Calculated properties

At the PBE level, alpha-Sn (space group Fd-3m) shows an average DOS within approximately ±0.2 eV of the Fermi level of 0.072 states/eV per atom.
At the PBEsol level, L12 HfRh3 (-1.2% biaxial strain in the (001) plane) shows an average DOS within approximately ±0.2 eV of the Fermi level of 0.859 states/eV per atom, an average Fermi velocity of 4.403 10⁵ m/s, an orientationally averaged unscreened plasma frequency of 6.114 eV, an unscreened plasma energy in the basal plane of 6.171 eV, a bare c-axis plasma frequency ωp,c of 5.997 eV and a direction-averaged ρλ of 7.241 10⁻¹⁶ Ω m².
According to vdW-DF-cx, Hf2 N3 Ti1 (space group P-3m1) has an average DOS within approximately ±0.2 eV of the Fermi level of 0.340 states/eV per atom.
At the PBEsol level, Nb (space group Im-3m) (at 1.5 GPa) shows an average DOS within approximately ±0.2 eV of the Fermi level of 1.479 states/eV per atom and an average Fermi velocity of 5.747 10⁵ m/s.